First-principles data

compound & symmetry & case & experiment & theory & remark & result \\
\hline
CuMn4PaS8 & R3m & - & - & r²SCAN & - & μ_Cu -0.13 μB; μ_Pa 0.09 μB \\
strontium tungsten fluoride (SrWF$_{5}$) & No. 15 & - & - & r2SCAN+U & without LO-TO splitting & highest optical phonon frequency at Γ 583 cm^-1 \\
intermetallic MoPd$_{4}$Au & No. 47 & - & - & r²SCAN & metallic, and in good metals electrons carry most of the heat & ratio of bulk to shear moduli (K/G) 2.69; longitudinal sound velocity v$_{L}$ 4.80 km/s; v$_{t}$ 2.39 km/s; Debye-averaged speed of sound 2.69 km/s; θ$_{D}$ 322 K; κ$_{min}$ 0.87 W/(m K) \\
sodium neptunium fluoride (Na$_{3}$NpF$_{7}$) & No. 8 & - & - & r²SCAN & - & Np-site μ$_{spin}$ magnitude (incl. SOC) 2.44 μB; total spin moment M$_{spin}$ with spin–orbit coupling (SOC) 2.86 μB per formula unit \\
LaAg6In6 & Immm & - & - & r²SCAN & - & spectral width of the hyperbolic regime 0.00 eV; average imaginary part of the interband relative permittivity (800–2500 nm) 45 \\
MgRuIr2Ga4 & R-3m & - & - & r²SCAN & - & minimum Ru–Ga interatomic distance 2.57 Å; minimum Ir–Ga interatomic distance 2.58 Å; minimum Mg–Ga interatomic distance 2.67 Å \\
ordered Ta$_{0.5}$Nb$_{0.5}$P & No. 44 & - & - & r²SCAN & - & CIE L* 75; CIE 1976 a* coordinate -1; yellowness (b*) 4; CIELAB chroma C* 4 \\
SnCl4·8H2O & C2/c & - & - & r2SCAN+rVV10 & - & mean Bader charge on tin atoms 2.32 e; mean Bader charge on oxygen atoms -1.27 e; mean Bader charge on hydrogen atoms 0.64 e; mean Bader charge on chlorine atoms -0.62 e \\
NbTeBr$_{3}$ & No. 13 & neutral Br monovacancy (site 1 of 3), 40-atom supercell, elemental reference states & - & r²SCAN & doubtful: it includes the strain energy of another functional's geometry & E$_{form}$ 2.5 eV \\
scandium vanadium oxide (ScV$_{3}$O$_{6}$) & No. 146 & - & - & GGA-PBEsol & - & lowest zone-center optical phonon frequency (negative if imaginary) 195.2 cm^-1 \\
barium thorium hafnium arsenide (Ba$_{3}$Th$_{2}$HfAs$_{6}$) & No. 12 & - & - & r2SCAN+rVV10 & - & E above hull 27 meV/atom; cohesive energy 5.16 eV atom⁻¹; ρ$_{calc}$ 6.97 g/cc; energy of formation including the spin-orbit interaction -1.462 eV atom⁻¹ \\
Cu$_{2}$MgSiS$_{4}$ & No. 121 & - & Cu2MgSiS4 (orthorhombic, Pmn21): density 3.392 g/cm³ (from X-ray cell) & r2SCAN+rVV10 & - & ρ$_{calc}$ 3.47 g/cc; energy relative to competing phases 9 meV/atom; cohesive energy 4.25 eV atom⁻¹ \\
intermetallic Co$_{3}$Ir$_{2}$Pt$_{2}$ & No. 12 & - & - & r²SCAN & metallic, and in good metals electrons carry most of the heat & ratio of bulk to shear moduli (K/G) 2.26; longitudinal sound velocity v$_{L}$ 4.85 km/s; v$_{t}$ 2.56 km/s; Debye-averaged speed of sound 2.86 km/s; θ$_{D}$ 359 K; κ$_{min}$ 0.99 W/(m K) \\
potassium cobalt platinum sulfide (K$_{2}$CoPt$_{2}$S$_{4}$) & No. 12 & - & - & HSE & - & volume per atom 24 Å³ per atom \\
thorium manganese germanide (ThMn$_{2}$Ge$_{2}$) & No. 139 & - & ThMn2Ge2 (phase not stated): ordered moment 1.8 μB (for Mn, 80 K, approximate, common to the compound series, neutron diffraction) & r²SCAN & - & maximum local magnetic moment 3.61 μB; saturation magnetization 0.00 T; absolute DOS spin polarization at E$_{F}$ 0.00 %; E(lowest non-FM order) − E(FM) -134 meV per magnetic atom \\
YCu$_{3}$CrTc$_{3}$O$_{12}$ & No. 148 & - & - & r2SCAN+U, by a search for non-collinear orders & - & net magnetic moment (non-collinear calculation) 3.44 μB per formula unit \\
zirconium iron palladium antimonide (Zr$_{2}$FePdSb$_{2}$) & No. 122 & - & - & r²SCAN & - & Bader volume averaged over Zr sites 15.1 Å3; Bader volume averaged over Fe sites 16.0 Å3; Bader volume averaged over Pd sites 21.2 Å3; Bader volume averaged over Sb sites 26.4 Å3 \\
calcium nickel silicide (CaNi$_{9}$Si$_{2}$) & No. 141 & - & - & r²SCAN & - & ρ$_{calc}$ 7.22 g/cc; energy relative to competing phases -10 meV/atom; cohesive energy 4.80 eV atom⁻¹; total DOS at the Fermi energy 0.86 per eV per atom \\
RbSmP$_{4}$O$_{12}$ & No. 15 & at T = 600 K & - & r²SCAN & - & size of cubic forces relative to harmonic forces in per cent for classical thermal motion 18; % of heat-carrying phonon scattering from 4ph processes 28; percentage of κ$_{lat}$ carried by phonon coherences 51 \\
trigonal Mg$_{4}$Ta$_{2}$O$_{9}$(0001)/rhombohedral NiTiO$_{3}$(0001) & - & - & - & r2SCAN+rVV10 & - & W$_{sep}$ 2.98 J/m2; minimum interfacial distance 2.10 Å; potential step due to the interface dipole -1.54 eV \\
Ho(OH)$_{2}$Cl & No. 11 & - & - & r2SCAN+rVV10 & - & main component V$_{zz}$ of the EFG tensor at Cl -4.73 ×10²¹ V/m²; EFG asymmetry parameter η at the Cl site 0.52; absolute value of the nuclear quadrupole coupling constant of chlorine 9.33 MHz; highest Cl NQR frequency 4.87 MHz \\
yttrium magnesium fluoride (Y$_{2}$MgF$_{8}$) & No. 12 & conduction-band electrons & - & HSE06 + spin-orbit coupling & - & Seebeck coefficient (1e+18 cm⁻³ doping, 300 K) -429 uV/K; Seebeck coefficient (1e+19 cm⁻³ doping, 300 K) -239 uV/K; Seebeck coefficient (1e+20 cm⁻³ doping, 300 K) -79 uV/K; Seebeck coefficient (1e+21 cm⁻³ doping, 300 K) -34 uV/K \\
intermetallic PrMgGa$_{3}$ & No. 63 & (1 5 0) face & - & r²SCAN & - & E$_{surf}$ 0.9 J/m2 \\
niobium sulfide (Nb$_{5}$S$_{4}$) & No. 87 & - & - & PBEsol+DMFT at 600 K with a fixed double counting & - & magnetic-ion PDOS normalized to the total DOS at the poorer DMFT gap edge (0 when the gap is absent or determined by a wide band) 0.00 % \\
cadmium indium oxide (CdIn$_{5}$O$_{8}$) & No. 216 & - & - & r2SCAN+rVV10 & - & current spin polarization (I$_{maj}$ − I$_{min}$)/(I$_{maj}$ + I$_{min}$) 0.00 %; root mean square Fermi velocity 7.38 10⁵ m/s; lowest Drude plasma frequency in any crystal direction 2.93 eV; bulk resistivity times mean free path, ρ$_{0λ}$ 43.8 10⁻¹⁶ Ω m²; (ρλ)_min (best transport axis) 43.8 10⁻¹⁶ Ω m²; resistivity × electron MFP, worst axis 43.8 10⁻¹⁶ Ω m² \\
intermetallic TiCuAl & No. 63 & - & - & r²SCAN & - & shear modulus μ 67.9 GPa; Young's modulus (Y) 174 GPa; transverse contraction ratio 0.28; ρ$_{calc}$ 5.35 g/cc; hydrostatic bulk modulus 135 GPa; universal anisotropy index A^U 1.4 \\
Sr(111) on LaOCl(001) & - & - & - & r2SCAN+rVV10 & this method failed a lab check: a work of adhesion's change between two substrates & W$_{sep}$ 0.39 J/m2; work of adhesion W$_{ad}$ (at most 2γ_metal) 0.39 J/m2; contact angle 96 degrees \\
CaMgGe2O6 & C2/c & Sb on Ge's site & - & r2SCAN with HSE06 band edges & - & zero-phonon line for hole capture in charge state 0 3.48 eV; lattice relaxation energy for hole capture by the 0 charge state 1.49 eV; average vibrational quantum for hole capture by a center of charge 0 60 meV; lower bound on the HR factor for hole capture at charge 0 24.9; classical activation energy for non-radiative capture of a hole by the defect with charge 0 0.67 eV; photoluminescence peak energy for radiative recombination of a valence-band hole with the defect in charge state 0 1.99 eV \\
strontium selenide (SrSe$_{2}$) & No. 140 & at T = 300 K & - & r2SCAN+rVV10 & - & median mean free path Λ of thermal energy carriers 13 nm; median v$_{g}$ (heat carriers) 2.1 km/s; median heat-carrier lifetime 6.2 ps \\
tantalum manganese iron germanide (TaMnFeGe) & No. 216 & - & - & r²SCAN & - & ω$_{LO}$,max 348 cm^-1 \\
intermetallic ScZrInGa & No. 99 & - & - & r²SCAN & - & μ_Sc 0.34 μB; μ_Zr 0.06 μB \\
Nd2Ti2O5S2 & I4/mmm & - & - & r²SCAN & - & bulk elastic modulus 136 GPa \\